crystal	symmetry	method	result
Mn2PS6	P-31m, trigonal	r²SCAN+rVV10	vibrational entropy (50 K) 9.9 J/(mol K); vibrational entropy (100 K) 42.3 J/(mol K); vibrational entropy (200 K) 127.8 J/(mol K); vibrational entropy (298 K) 199.8 J/(mol K); vibrational entropy (600 K) 344.7 J/(mol K); vibrational entropy (1000 K) 456.3 J/(mol K)
BaSrBi2O6	P21	r2SCAN meta-GGA	vibrational entropy (50 K) 33 J/(mol K); vibrational entropy (100 K) 96 J/(mol K); vibrational entropy (200 K) 206 J/(mol K); vibrational entropy (298 K) 288 J/(mol K); vibrational entropy (600 K) 450 J/(mol K); vibrational entropy (1000 K) 575 J/(mol K)
α-Hf2O(PO4)2	C2/m, monoclinic	r2SCAN meta-GGA	vibrational entropy (50 K) 14 J/(mol K); vibrational entropy (100 K) 56 J/(mol K); vibrational entropy (200 K) 144 J/(mol K); vibrational entropy (298 K) 220 J/(mol K); vibrational entropy (600 K) 395 J/(mol K); vibrational entropy (1000 K) 546 J/(mol K)
AgCuZnSnTe4	I-4, tetragonal	r²SCAN, harmonic	vibrational entropy at 298 K by r2SCAN 354.4 J/(mol K); highest phonon at Γ without the LO shift by r2SCAN 187 cm⁻¹; most imaginary phonon (negative, or 0 if there is none) by r2SCAN 0 cm⁻¹; lowest optical phonon at Γ (negative if imaginary) by r2SCAN 41 cm⁻¹; mean phonon frequency by r2SCAN 112 cm⁻¹; zero-point energy by r2SCAN 20.8 meV per atom